Simulation summary

Crystal & Space group & Theory & Remark & Magnetic moment [μB per formula unit] \\
\hline
tetragonal Hg$_2$PbGeP$_4$ & I$\bar{4}$, tetragonal & DFT-r2SCAN & - & 0.00 \\
hexagonal Ta$_3$WN$_4$ & P$\bar{6}$m2, hexagonal & DFT-r2SCAN & - & 0.00 \\
triclinic Mn$_5$(SO$_4$)$_6$ & P$\bar{1}$, triclinic & DFT-r2SCAN & - & 0.00 \\
PdTaF6 & I4/mmm & DFT-r2SCAN & - & 1.00 \\
C15 HfFe2 & Fd-3m & DFT-HSE06 & - & 3.99 \\
tetragonal EuPdGe$_3$ & I4mm, tetragonal & N12 & other calculations of this phase find no net moment & 6.78 \\
FeSnO(BO3) & Pnma & r²SCAN+U+rVV10 & - & 0.00 \\
orthorhombic Na$_{10}$Hg$_2$O$_7$ & Fmm2, orthorhombic & DFT-r2SCAN & - & 0.00 \\